{"formula": "orthorhombic AgCoF8Ni2", "sg": "Cmmm, orthorhombic", "xc": "r2SCAN+U", "Co-site Vzz [×10²¹ V/m²]": -10.7, "EFG asymmetry parameter η at the Co site": 0.05, "Co quadrupolar coupling magnitude [MHz]": 108, "highest nuclear quadrupole resonance frequency of cobalt [MHz]": 23.2}
{"formula": "Mn3(PO4)2", "sg": "P21/c", "case": "at 300 K", "xc": "r2SCAN+U", "median mean free path of heat-carrying phonons [nm]": 5.8, "median heat-carrier speed [km s⁻¹]": 2.6, "median lifetime of the phonons responsible for heat conduction [ps]": 2.0}
{"formula": "Si0.78Al0.14B0.08OxNy glass (N/(N+O) = 0.14)", "xc": "r2SCAN with HSE06's shift", "remark": "a learned potential made the glass", "computed Tauc gap [eV]": 6.336, "RI at 633 nm": 1.559}
{"formula": "BiOBr on BiTeCl", "xc": "r2SCAN+rVV10", "binding energy per unit area [meV/Å²]": 9.70, "interlayer spacing [Å]": 3.337}
{"formula": "orthorhombic Ba2BeO3", "sg": "Cmce, orthorhombic", "xc": "DFT (r2SCAN)", "heat of formation [eV per atom]": -2.83}
{"formula": "triclinic ordered CuIn0.5Al0.5SSe", "sg": "P1, triclinic", "case": "P = 3 GPa", "xc": "DFT (r2SCAN)", "me* [m₀]": 0.16}
{"formula": "orthorhombic MgZr2", "sg": "Cmcm, orthorhombic", "xc": "DFT (r2SCAN)", "Im ε_inter at ħω = 3 eV": 16, "Im ε_inter at ħω = 5 eV": 5.4}
{"formula": "monoclinic Ac2Cs2Se6Zr", "sg": "C2/m, monoclinic", "case": "Ac monovacancy (VAc)", "xc": "r2SCAN+rVV10 with HSE06 band edges", "remark": "further charges may be stable", "zero-phonon line (ZPL) for hole capture at q = 0 [eV]": 1.36, "Franck-Condon shift dFC for capture of a hole by a center of charge 0 [eV]": 1.25}
{"formula": "F-43m BP(100) covered by I-43d Bi4Ge3O12(100)", "xc": "r2SCAN+rVV10 with HSE06 band edges", "VBM of Bi4Ge3O12 relative to BP [eV]": -2.66}
{"formula": "Ga8In14Se5Te73 glass", "xc": "r2SCAN with HSE06's shift", "remark": "a learned potential made the glass", "RI at 1550 nm": 4.194}
{"formula": "rhombohedral BiFe2O6Sc", "sg": "R3, rhombohedral", "xc": "r2SCAN+U", "300 K effective density of valence-band states NV [cm⁻³]": 8.8e+19, "energy separation to the next valence band of the same spin [eV]": 0.50, "energy separation between the spin-up and spin-down valence-band maxima [eV]": 0.06}
{"formula": "tetragonal Br6CdCs2Cu", "sg": "I4/mmm, tetragonal", "xc": "r2SCAN+rVV10 shifted to the HSE06 gap", "ordinary index no at 589 nm (E ⊥ c)": 3.43, "real part of the refractive index for E ∥ c at 589 nm": 2.31}
{"formula": "tetragonal Al4Ir3Rh", "sg": "I4/mmm, tetragonal", "xc": "DFT (r2SCAN)", "heat of formation [eV per atom]": -1.07}
{"formula": "high-temperature GeSe2", "case": "Se antisite on the Ge site (SeGe), Wyckoff position 4e at (0.16, 0.5, 0.3)", "xc": "DD-RSH-CAM", "transition level (0/2+) above Ev [eV]": 1.05, "transition level (0/2+) below Ec [eV]": 2.20, "acceptor level (1−/0) above Ev [eV]": 2.31, "acceptor level (1−/0) below Ec [eV]": 0.94, "double acceptor level (2−/1−) above Ev [eV]": 2.37, "double acceptor level (2−/1−) below Ec [eV]": 0.88}
{"formula": "orthorhombic O2PtRb", "sg": "Cmcm, orthorhombic", "xc": "DFT (r2SCAN)", "elastic constant C44 [GPa]": 12.5, "elastic constant C55 [GPa]": 5.0, "elastic constant C66 [GPa]": 6.8}
{"formula": "orthorhombic GaO4V", "sg": "Pnc2, orthorhombic", "xc": "DFT (r2SCAN)", "B0 [GPa]": 200}
{"formula": "LiAs", "sg": "P21/c", "xc": "GW (G0W0@r2SCAN)", "computed direct band gap [eV]": 1.43, "Z_VBM": 0.75, "quasiparticle weight at the conduction band minimum": 0.76, "computed electronic band gap Eg with SOC included [eV]": 1.19, "computed smallest direct gap including spin–orbit coupling (SOC) [eV]": 1.43}
{"formula": "orthorhombic Cd2HgS3", "sg": "Cmc2_1, orthorhombic", "case": "H interstitial defect (H_i)", "xc": "hybrid DFT (HSE06)", "donor level (0/1+) above Ev [eV]": 1.60, "donor level (0/1+) below Ec [eV]": 0.01}
{"formula": "Ba2CuSi", "sg": "R3m", "xc": "r2SCAN+rVV10", "Cu-site Vzz [×10²¹ V/m²]": 9.93, "EFG asymmetry parameter η at the Cu site": 0.00, "Cu quadrupolar coupling magnitude [MHz]": 52.8, "highest nuclear quadrupole resonance frequency of copper [MHz]": 26.4, "Si-site Vzz [×10²¹ V/m²]": -1.07, "EFG asymmetry parameter η at the Si site": 0.00}
{"formula": "HfCo6P4", "sg": "P-6m2", "xc": "DFT (r2SCAN)", "Im ε_inter at ħω = 0.5 eV": 25, "Im ε_inter at ħω = 0.75 eV": 32, "Im ε_inter at ħω = 1 eV": 32, "Im ε_inter at ħω = 1.25 eV": 24, "Im ε_inter at ħω = 1.5 eV": 23, "Im ε_inter at ħω = 2 eV": 21}
{"formula": "AgIn3Bi", "sg": "P21/m", "xc": "r2SCAN+rVV10", "atomic volume [Å³/atom]": 25.4}
{"formula": "FeF4", "sg": "Fdd2", "xc": "r2SCAN+U", "spontaneous magnetization [T]": 0.00, "lowest energy among non-FM spin configurations, referenced to FM [meV per magnetic atom]": -9.5}
{"formula": "Cu2CrTe4", "sg": "I-42m", "xc": "r2SCAN+rVV10", "number of electrons in occupied 3d states per Cu atom": 9.7, "band center ε_3d − EF of occupied Cu states [eV]": -2.99, "number of electrons in occupied 3d states per Cr atom": 5.1, "band center ε_3d − EF of occupied Cr states [eV]": -2.09, "number of electrons in occupied 5s states per Te atom": 1.9, "band center ε_5s − EF of occupied Te states [eV]": -11.14}
{"formula": "hexagonal Fe6Ge6Mg(10-11) surface", "sg": "P6/mmm, hexagonal", "case": "7.5 Å slab", "xc": "DFT-PBEsol", "magnetic moment [μ_B/atom]": 0.72}